Simulation summary

At the r2SCAN meta-GGA level, Nb2NiRuSn2 (I-42d) shows an elastic shear modulus of 73.7 GPa, a Young's modulus of 192 GPa, a Poisson coefficient of 0.30, a theoretical density of 8.62 g/cm3, a bulk modulus of 163 GPa and a universal elastic anisotropy index of 0.02.
At the r2SCAN meta-GGA level, Sr2Rh3Ir (R-3m) shows a strontium 4d density of states at the Fermi energy per eV per strontium atom of 0.14, a rhodium 4d density of states at the Fermi energy per eV per rhodium atom of 0.98 and an iridium 5d density of states at the Fermi energy per eV per iridium atom of 1.17.
According to r2SCAN+D3(BJ)+SOC, Cu2HgSiSeS2Te (Cm) (uniaxial strain ∥ [001]: +3%, transverse dimensions constant) (remark: doubtful) has a mh* (harmonic average over directions) of 0.839 m_e.
According to GGA-PBEsol, TaNbCu3Ru3 (P4mm) (using the TaNbCu3Al3 cell parameters) (remark: without LO-TO splitting) has a highest optical phonon frequency at Γ of 217 cm-1.
At the MACE-MPA-0+D3(BJ) (machine-learned potential) level, SiSSe (P2221) shows an energy relative to the ordered Pmm2 structure of -14.54 meV per atom.
At the r2SCAN meta-GGA level, TiMg2 (P6/mmm) shows an atomic volume of 20.1 Å^3/atom.
At the r2SCAN+rVV10 level, Ba3Sb2 (P-3m1) shows a stiffness coefficient c11 of 50.1 GPa, a stiffness coefficient c12 of 26.0 GPa, a stiffness coefficient c13 of 18.0 GPa, a stiffness coefficient c33 of 40.4 GPa, a stiffness coefficient c44 of 16.0 GPa and a stiffness coefficient c14 of -3.2 GPa.
At the r2SCAN meta-GGA level, Y3Ni2B2N3 (I4/mmm) shows an elastic shear modulus of 117 GPa, a Young's modulus of 291 GPa, a Poisson coefficient of 0.24, a theoretical density of 6.18 g/cm3, a bulk modulus of 188 GPa and a universal elastic anisotropy index of 0.22.
At the r2SCAN meta-GGA level, V10Mo (C2/m) shows a ρλ along the worst axis of 12.6 ×10⁻¹⁶ Ω m².
According to r2SCAN-L, V2Mn3Al (P4/mmm) (remark: doubtful) has a D(E) averaged from about 0.2 eV below to about 0.2 eV above EF of 0.590 states/eV per atom, a spin polarisation in the vicinity of the Fermi level of 18.37 % and a maximum atom-resolved spin moment of 2.678 Bohr magnetons.
At the r2SCAN meta-GGA level, NaPrW2O8 (C2/m) shows an electron effective mass mn* (density of states) of 3.3 m_e, an effective conduction band density of states (300 K) of 1.5e+20 cm⁻³, an energy of the next conduction band above the lowest one of 0.09 eV, a hole mass of 6.6 m_e, a mh* (DOS) of 9.7 m_e and an effective density of states at the valence band edge at room temperature of 7.6e+20 cm⁻³.
According to HSE06 hybrid DFT, CsPdBr3 (C2/m) has a heat of formation of -1.17 eV atom⁻¹.
At the r2SCAN meta-GGA level, Ca2IrPdSn4 (Amm2) shows a plasma energy of 4.19 eV, a r.m.s. Fermi speed of 6.46 ×10⁵ m/s, a ρ0λ product of 19.1 ×10⁻¹⁶ Ω m², a min. plasma freq. of 3.79 eV, an ωp,max of 4.38 eV and a best-axis ρλ of 16.7 ×10⁻¹⁶ Ω m².
At the r2SCAN+U level, Sr2YCu2NiO7 (Ima2) shows a calculated minimum vertical gap between the valence and conduction bands of 0.83 eV.
According to r2SCAN meta-GGA, Ba3Hf2O5S2 (I4/mmm) (at 300 kelvin) has a median mean free path of heat carriers of 19 nm, a median phonon group velocity (heat-carrying modes) of 2.3 km s⁻¹ and a median phonon lifetime (heat-carrying modes) of 7.7 ps.
According to HSE06 hybrid DFT, delta-TiH2 has a magnetic moment per atom of 0.10 μ_B/atom.